First-principles data

formula	symmetry	case	functional	remark	defect formation energy with E$_F$ halfway between the VBM and CBM [eV]
MgZnSe2	Pna21	Li on Mg's site, in the growth that favours it most	r2SCAN+rVV10 with HSE06 band edges	further charges may be stable	0.00